With r2SCAN+rVV10, we obtain for cadmium beryllium telluride (Cd3BeTe4) (space group P-43m) a cell volume V of 249.3 Å³ and a number of formula units Z of 1. Calculations on potassium metagallate (KGaO2) (space group Cmce) with r2SCAN yield a cell volume V (Z = 8) of 520.0 Å³ and a volume per atom of 16.25 Å³.